DFT results

When rhombohedral V₂CAs₂ [R3̄m, #166] is calculated with PBEsol+DMFT, the coefficient of the T-linear term in the electronic heat capacity is 9.650 mJ/(mol K²).